| Compound | Space group | Case | Method | Remark | Result |
|---|---|---|---|---|---|
| MoSe4V | Pmma | Cl_Se center (next to 1 Mo and 2 V), sublattice concentration 1/16 | rVV10 | - | net magnetic moment of the simulation cell (spin only) 0.799 Bohr magnetons; maximum local spin moment 0.474 Bohr magnetons |
| PuBr3 | - | sheet | BLYP+U | - | ionisation energy 6.4 eV |
| Br2IOU | C2/m | - | r²SCAN+rVV10 | - | atomic volume 30 Å³/atom |
| Ba2Cs2S6U | C2/m | - | r²SCAN+rVV10 | - | Vzz(Cs) -8.13 ×10²¹ V/m²; (Vxx − Vyy)/Vzz at the Cs site 0.58; Cs quadrupolar coupling magnitude 0.674 MHz; highest Cs NQR frequency 0.139 MHz; Vzz(Ba) 8.15 ×10²¹ V/m²; (Vxx − Vyy)/Vzz at the Ba site 0.32 |
| Zr2N | R-3m | - | DFT-r2SCAN | - | Zr 4d projected DOS at the Fermi level (states/eV per Zr atom) 0.45; N 2p projected DOS at the Fermi level (states/eV per N atom) 0.065 |
| monoclinic HfO2 | P21/c | La on Hf's site next to Sc on Hf's site | DFT-HSE06 | shallow levels aren't counted | lower limit of the stable charge-state range -2 e |
| Ca2In6Sn | P-3m1 | - | DFT-r2SCAN | - | interband ε2 at 3 eV 12; interband ε2 at 5 eV 3.4 |
| KGd(SO4)2·H2O | P2_1/c | - | DFT-r2SCAN | - | Gd quadrupolar coupling magnitude 168 MHz; highest Gd NQR frequency 92.2 MHz |
| Cs3N11P6 | P4_132 | - | DFT-r2SCAN | - | conduction-band density-of-states effective mass 1.9 m_e; 300 K effective density of conduction-band states NC 6.7e+19 per cm³; energy separation between the two lowest conduction bands 0.00 eV; mh 2.0 m_e; hole DOS mass mdh 1.7 m_e; Nv at 300 K 5.7e+19 per cm³ |
| Li3PPt2 | I4_1/amd | - | DFT-r2SCAN | - | Pt 5d orbital occupancy per atom 9.1; occupied Pt 5d band center relative to the Fermi level -3.44 eV; P 3p orbital occupancy per atom 4.0; occupied P 3p band center relative to the Fermi level -4.30 eV |
| Ba2TiO3(TeO3) | R3 | - | DFT-r2SCAN | - | modulus of rigidity (G) 20.1 GPa; E-modulus 54.8 GPa; ν 0.36; ρ_calc 5.97 g cm⁻³; bulk modulus (K) 64.5 GPa; universal anisotropic index 9.9 |
| BrCuHgS | Pbam | - | DFT-r2SCAN | - | shortest Cu–S bond length 2.24 Å; shortest Hg–S bond length 2.41 Å; shortest Cu–Br bond length 2.42 Å |
| CoPt2 | I4/mmm | - | DFT-r2SCAN | - | saturation magnetization 0.76 T; spin polarisation at the Fermi level -45 % |
| AgAu4Cu2Sn5 | P3m1 | V_Sn (q = 0) center (site 2 of 5), supercell size: 36 atoms, reference: pure elements | DFT-HSE06 | doubtful: it includes the strain energy of another functional's geometry | formation energy 1.0 eV |
| CTi3 | Immm | - | DFT-r2SCAN | - | worst-axis ρ0λ 15.4 ×10⁻¹⁶ Ω m² |
| Pd5SZn | P4/mmm | - | DFT-r2SCAN | - | shortest Pd–S bond length 2.45 Å; Pd–Pd nearest-neighbor distance 2.75 Å; shortest Pd–Zn bond length 2.75 Å |